DFT results

Formula & Symmetry & Theory & Result \\
\hline
FeRh$_9$W$_2$ & P4/mmm & r2SCAN & energy above hull 7 meV/atom; cohesive energy 6.02 eV/atom; states at Fermi level 0.56 per eV per atom; unenhanced Sommerfeld coefficient 15.7 mJ/(mol K²); density 13.41 g/cm³; formation energy with spin-orbit coupling -0.221 eV/atom \\
BiLa$_2$Rh$_5$Zn$_2$ & P4/mbm & r2SCAN & energy above hull 58 meV/atom; cohesive energy 4.63 eV/atom; states at Fermi level 0.37 per eV per atom; unenhanced Sommerfeld coefficient 8.7 mJ/(mol K²); density 10.33 g/cm³; formation energy with spin-orbit coupling -0.588 eV/atom \\
AgCu$_2$Y$_2$ & P4/mbm & r2SCAN & energy above hull 31 meV/atom; cohesive energy 4.02 eV/atom; states at Fermi level 0.85 per eV per atom; unenhanced Sommerfeld coefficient 9.95 mJ/(mol K²); density 6.74 g/cm³ \\
CaCu5-type Fe$_5$Y & P6/mmm & r2SCAN & energy above hull 21 meV/atom; cohesive energy 4.57 eV/atom; states at Fermi level 0.81 per eV per atom; unenhanced Sommerfeld coefficient 11.40 mJ/(mol K²); density 6.80 g/cm³ \\
Mg3Pd2In4 & C2/m & r2SCAN & energy above hull 61 meV/atom; cohesive energy 2.90 eV/atom; states at Fermi level 0.33 per eV per atom; unenhanced Sommerfeld coefficient 7.02 mJ/(mol K²); density 6.49 g/cm³ \\
N$_8$Sc$_3$TaZr$_4$ & R$\bar{3}$m & r2SCAN & energy above hull 52 meV/atom; cohesive energy 7.02 eV/atom; states at Fermi level 0.28 per eV per atom; unenhanced Sommerfeld coefficient 10.4 mJ/(mol K²); density 7.13 g/cm³; formation energy with spin-orbit coupling -1.954 eV/atom \\
Ba$_2$CuS$_5$Sn & Cmc2$_1$ & r2SCAN+rVV10 & energy above hull 86 meV/atom; cohesive energy 4.35 eV/atom; states at Fermi level 0.31 per eV per atom; unenhanced Sommerfeld coefficient 6.48 mJ/(mol K²); density 4.55 g/cm³; formation energy with spin-orbit coupling -1.305 eV/atom \\
Ba4PdZn & C2/c & r2SCAN & energy above hull 74 meV/atom; cohesive energy 2.52 eV/atom; states at Fermi level 0.74 per eV per atom; unenhanced Sommerfeld coefficient 10.56 mJ/(mol K²); density 4.45 g/cm³ \\
Ba$_2$CrSe$_3$ & Pnma & r2SCAN+rVV10 & energy above hull 69 meV/atom; cohesive energy 4.49 eV/atom; states at Fermi level 0.44 per eV per atom; unenhanced Sommerfeld coefficient 6.30 mJ/(mol K²); density 5.23 g/cm³ \\
BaGaNi$_2$ & P6$_3$/mmc & r2SCAN & energy above hull 0.0 meV/atom; cohesive energy 3.85 eV/atom; states at Fermi level 0.53 per eV per atom; unenhanced Sommerfeld coefficient 4.96 mJ/(mol K²); density 6.47 g/cm³ \\
RuScSi$_2$ & Pnma & r2SCAN & energy above hull 62 meV/atom; cohesive energy 5.70 eV/atom; states at Fermi level 0.51 per eV per atom; unenhanced Sommerfeld coefficient 4.84 mJ/(mol K²); density 5.44 g/cm³ \\
B$_3$Ni$_7$ & P6$_3$mc & r2SCAN & energy above hull 15 meV/atom; cohesive energy 5.37 eV/atom; states at Fermi level 0.48 per eV per atom; unenhanced Sommerfeld coefficient 11.4 mJ/(mol K²); density 8.23 g/cm³ \\